DFT results

With DFT (r2SCAN), we obtain for Cs₄ZnP₂ [R3̄m] a ΔHf of -0.5 eV atom⁻¹. Calculations on CsV2Cl6 [C2/m] with r2SCAN+U+rVV10 yield a ΔHf of -1.7 eV atom⁻¹.